{"formula": "ZnCl2", "sg": "I-42d", "xc": "r2SCAN and r2SCAN+rVV10", "remark": "signs depend on the cell's orientation", "ions' part of the Pockels coefficient (r63) [pm/V]": -2.35, "ions' part of the Pockels coefficient (r41) [pm/V]": -1.50}
{"formula": "triclinic Sr₂MnN₃", "sg": "P1̄", "xc": "r2SCAN shifted to the HSE06 gap", "refractive index at 589 nm (at 9° from a)": 2.47, "refractive index at 589 nm (at 42° from b)": 3.11, "refractive index at 589 nm (at 50° from c)": 3.23}
{"formula": "tetragonal SrAu₃Ge", "sg": "I4mm", "xc": "r²SCAN", "interband ε2 (3 eV)": 8.5, "interband ε2 (5 eV)": 4.6}
{"formula": "monoclinic Sc₈Se₇S₅", "sg": "C2", "xc": "vdW-DF-cx", "remark": "doubtful: it includes the strain energy of another functional's geometry", "formation energy [eV per atom]": -1.88}
{"formula": "NbAl₃/Ge (111) interface", "xc": "r2SCAN with HSE06 band edges", "remark": "this method failed its lab check", "electron barrier [eV]": 0.69, "hole barrier [eV]": -0.03}
{"formula": "Ba2MgInAl6", "sg": "C222", "xc": "HSE", "formation energy [eV per atom]": -0.28}
{"formula": "rhombohedral platinum disulphide", "sg": "R3̄m", "case": "nanosheet, 1L nanosheet", "xc": "HSE06+D3", "remark": "doubtful", "hole mass (harmonic mean over directions) [m_e]": 0.785}
{"formula": "monoclinic palladium(II) selenite", "sg": "C2/m", "xc": "r2SCAN+rVV10", "elastic constant (C46) [GPa]": -5.4}